Calculated properties

| compound | symmetry | system | functional | mean IS (vs. metallic Ru) [mm/s] |
|---|---|---|---|---|
| Er10Ru10C19 | Cm | 99Ru Mössbauer spectrum | DFT (r2SCAN) | -0.34 |
| Ti$_3$Ru$_4$In | R$\bar{3}$m | 99Ru Mössbauer spectroscopy | DFT (r2SCAN) | -0.19 |
| V$_5$Ru$_6$Ir | Immm | 99Ru Mössbauer spectroscopy | DFT (r2SCAN) | 0.03 |
| Ru$_4$CuGa$_5$ | P4/mmm | 99Ru Mössbauer spectroscopy | DFT (r2SCAN) | -0.60 |